Calculated properties

[r2SCAN] ZnAlON (Pna21): unit cell volume (Z = 4) = 177.1 Å³
[r2SCAN+rVV10] Cs2SnI4Br2 (C2/m, No. 12): cell volume (18 atoms) = 734.0 Å³, volume per atom = 40.78 Å³
[r2SCAN] indium tantalum fluoride (InTaF3) (P1, No. 1): volume of the conventional unit cell = 1330 Å³, number of formula units Z = 15
[PET-OMAD-S (machine-learned potential)] La2CuAl intermetallic (P4/mmm, No. 123) (remark: doubtful: it relaxed to a cell whose proportions differ from the given one's by over 8%): cell volume V (4 atoms) = 96.20 Å³
[r2SCAN+SOC] potassium sodium gold phosphide (KNa2Au3P2) (R-3m, No. 166): conventional cell volume (hexagonal axes) = 554.1 Å³, number of atoms in the cell = 24
[r2SCAN+U] calcium copper nickel oxide (Ca7Cu8NiO16) (Amm2, No. 38): cell volume (64 atoms) = 743.7 Å³
[r2SCAN] PbMg2SSe2 (P-3m1, No. 164): unit cell volume = 134.3 Å³, number of formula units Z = 1, volume per atom = 22.39 Å³
[r2SCAN] Mg6AgGa3 intermetallic (P21/m, No. 11): unit-cell volume (20 atoms) = 381.4 Å³, volume per atom = 19.07 Å³
[r2SCAN] La2Pd6In intermetallic (P-3m1, No. 164): unit-cell volume = 180.7 Å³, number of atoms in the cell = 9, volume per atom = 20.08 Å³
[r2SCAN] rubidium indium hydride (Rb3InH6) (Fm-3m, No. 225): unit-cell volume (40 atoms) = 775.0 Å³, volume per atom = 19.38 Å³
[PBEsol] VWMo2Si8 (I-4m2): cell volume (Z = 2) = 316.3 Å³
[PET-OMat-S (machine-learned potential)] diyttrium tricarbide (I-43d, No. 220): volume of the conventional unit cell (40 atoms) = 559.5 Å³